Simulation summary

| compound | space group | method | result |
|---|---|---|---|
| Be2PbS3 | P-3m1 | WC | unit-cell volume 95.84 Å³; number of atoms in the cell 6 |
| BaSm₂PtO₅ | P4/mbm | r²SCAN | volume of the conventional unit cell (Z = 2) 264.2 Å³ |
| lithium hexafluoroplumbate | P3̄1m | r²SCAN+rVV10 | volume of the conventional unit cell (Z = 1) 99.27 Å³ |
| HfSi2N4 | R-3 | r²SCAN+rVV10 | volume of the conventional unit cell (hexagonal axes) 1498 Å³; number of atoms in the cell 126 |
| PbSnSe2 | P4/mmm | rVV10 | conventional cell volume 118.6 Å³; number of atoms in the cell 4; volume per atom 29.66 Å³ |
| CaYPTe | R3m | LDA | unit-cell volume (hexagonal axes, Z = 3) 307.0 Å³; volume per atom 25.58 Å³ |
| Nb₂AsTe₂ | R3̄m | r²SCAN+rVV10 | unit cell volume (hexagonal axes, Z = 3) 362.9 Å³ |
| Ca₂SSe | P6̄m2 | PBE | unit cell volume 121.7 Å³; number of formula units Z 1 |
| lutetium arsenate | I4₁/a | r²SCAN+rVV10 | unit cell volume (24 atoms) 266.2 Å³ |
| KNaBiNbO6 | F-43m | r²SCAN | volume of the unit cell (40 atoms) 533.3 Å³ |
| Pb₂TiO₄ | P4₂/mbc | r²SCAN+U | cell volume V 456.1 Å³; number of atoms in the cell 28 |
| RbBe2VF8 | R-3 | r²SCAN+U | unit cell volume (hexagonal axes, Z = 3) 489.6 Å³ |